First-principles data

Compound	Space group	Theory	Magnetic ions' share of the states at the poorer edge of the gap by DMFT, taken as 0 if there is no gap or a wide band sets it [%]
C2 O1 Ti4	C2/m, no. 12	r2SCAN+DMFT at 600 K with a fixed double counting	0.00